Computed values

At the TM level, tetragonal CuGa₂PS₂ (I-4m2) shows a unit cell volume of 227.8 Å³, a number of atoms in the cell of 12 and a volume per atom of 18.98 Å³.

According to PET-OMat-S (machine-learned potential), CoGa2 (P4/mmm) has a volume of the unit cell of 43.94 Å³ and a number of atoms in the cell of 3.

At the MACE-MPA-0 (machine-learned potential) level, MgInGaSiO6 (R3) shows a cell volume (hexagonal axes) of 306.0 Å³, a number of formula units Z of 3 and a volume per atom of 10.20 Å³.

At the r2SCAN+rVV10 level, tetragonal lead zirconate titanate 50/50 (P4/mmm) shows a unit-cell volume of 131.8 Å³ and a number of atoms in the cell of 10.